| Crystal | Space group | System | Theory | Remark | Conduction-band effective mass [mₑ] |
|---|---|---|---|---|---|
| AlB2N2P | I-4m2, No. 119 | - | LDA | - | 0.34 |
| C16H21NO2 | P2_1, No. 4 | - | r2SCAN+rVV10 | - | 3.90 |
| scandium selenite | P6_3/m, No. 176 | - | r2SCAN | - | 1.30 |
| C9H6AuClN3PS3 | P-1, No. 2 | under 2 GPa pressure | HSE06+D3 | doubtful: two programs disagree under rVV10 | 5.11 |
| yttrium scandate | P6_3/mmc, No. 194 | - | r2SCAN | - | 0.92 |
| Cr2Se3S | P3m1, No. 156 | - | r2SCAN+rVV10 | - | 2.10 |
| Ac2CeK3Se6 | C2/m, No. 12 | - | r2SCAN+rVV10 | - | 23.00 |
| LuSAt | Pmmn, No. 59 | - | r2SCAN+rVV10 | - | 0.99 |
| CuLaF6 | R-3m, No. 166 | - | r2SCAN | - | 1.25 |
| AlCe3S6 | Cmc2_1, No. 36 | - | r2SCAN | - | 12.00 |
| TlKFr2Cl6 | Fm-3m, No. 225 | - | r2SCAN+rVV10 | - | 0.64 |
| RhHgRbCl6 | P312, No. 149 | - | r2SCAN+rVV10 | - | 7.30 |